{"formula": "amorphous 94.2SiO2-5.8Ta2O5 (mol%)", "xc": "r²SCAN", "remark": "a learned potential made the glass", "formation energy [eV/atom]": -2.924}
{"formula": "amorphous 67.5SiO2-22.7Y2O3-9.8MgO (mol%)", "xc": "r²SCAN", "remark": "a learned potential made the glass", "formation energy [eV/atom]": -3.252}
{"formula": "amorphous La52Si48 oxynitride with 32% N", "xc": "r²SCAN", "remark": "a learned potential made the glass", "formation energy [eV/atom]": -2.717}
{"formula": "amorphous Si15As14Te71", "xc": "r²SCAN+D3", "remark": "a learned potential made the glass", "formation energy [eV/atom]": 0.062}
{"formula": "amorphous Si0.49La0.29Sc0.22O1.449N0.198", "xc": "r²SCAN", "remark": "a learned potential made the glass", "formation energy [eV/atom]": -3.111}
{"formula": "amorphous 57.5Al2O3-33.3SiO2-9.2Y2O3 (mol%)", "xc": "r²SCAN", "remark": "a learned potential made the glass", "formation energy [eV/atom]": -3.166}
{"formula": "amorphous 38.7Al2O3-22.6Ta2O5-38.7SiO2 (mol%)", "xc": "r²SCAN", "remark": "a learned potential made the glass", "formation energy [eV/atom]": -3.001}
{"formula": "amorphous 33.8Y2O3-49.6SiO2-16.5Al2O3 (mol%)", "xc": "r²SCAN", "remark": "a learned potential made the glass", "formation energy [eV/atom]": -3.365}
{"formula": "amorphous 47.6SiO2-46.6MgO-3.2Ta2O5-2.6La2O3 (mol%)", "xc": "r²SCAN", "remark": "a learned potential made the glass", "formation energy [eV/atom]": -2.984}
{"formula": "amorphous Sb17Se83", "xc": "r²SCAN+D3", "remark": "a learned potential made the glass", "formation energy [eV/atom]": -0.00188}
{"formula": "amorphous Si0.69Ta0.21Ti0.1O1.305N0.533", "xc": "r²SCAN", "remark": "a learned potential made the glass", "formation energy [eV/atom]": -2.309}
{"formula": "amorphous 42.5La2O3-24.2Al2O3-33.3SiO2 (mol%)", "xc": "r²SCAN", "remark": "a learned potential made the glass", "formation energy [eV/atom]": -3.411}